{"formula": "Li2CeNdSe4", "sg": "P2/m", "xc": "r²SCAN+rVV10", "ΔE_f [eV/atom]": -1.91}
{"formula": "TiW2Ru5B2", "sg": "P4/mbm", "xc": "r2SCAN", "minimum ruthenium–boron bond distance d_min [Å]": 2.14, "minimum titanium–ruthenium bond distance d_min [Å]": 2.56, "minimum tungsten–boron bond distance d_min [Å]": 2.60}